First-principles data

Calculations on Sc2Co5ZnB2 [P4/mbm] with r2SCAN meta-GGA yield an electric field gradient V_zz at Sc of 3.00 ×10²¹ V/m², a Sc-site field-gradient asymmetry parameter of 0.93, a magnitude of C_Q(Sc) of 15.9 MHz, a highest ν_NQR(Sc) of 3.10 MHz, an electric field gradient V_zz at Zn of 1.62 ×10²¹ V/m² and a Zn-site field-gradient asymmetry parameter of 0.11. Calculations on a nitrogen monovacancy in Zr₂ON₂ [P1] (site 1a at 0.49 0.8 0.52) with DD-RSH-CAM (remark: further charges may be stable) yield a (3+/2+) triple donor level above the valence band of 1.75 eV, a (3+/2+) triple donor level below the conduction band of 1.19 eV, a (2+/+) double donor level above the valence band of 2.19 eV and a (2+/+) double donor level below the conduction band of 0.75 eV.